Simulation summary

DD-r²SCANH predicts that rock salt MgS has an excess of the smallest direct bandgap over the fundamental bandgap at the DD-r2SCANH level of 1.19 eV.